PET-OMat-S (machine-learned potential) predicts that NiIn2 (space group I4/mcm) has a unit cell volume (12 atoms) of 228.5 Å³.

DFT (PBEsol) gives FeGa2Te4 (space group P-42m, No. 111) a unit cell volume of 203.5 Å³, a number of formula units Z of 1 and a volume per atom of 29.07 Å³.

MEAM (force field) predicts that Fe3CoNi2 (space group Pmmm, No. 47) has a unit cell volume of 69.09 Å³ and a number of atoms in the cell of 6.

r2SCAN+D3(BJ) gives In2Ga2AlP5 (space group Imm2) a cell volume of 441.2 Å³ and a number of formula units Z of 2.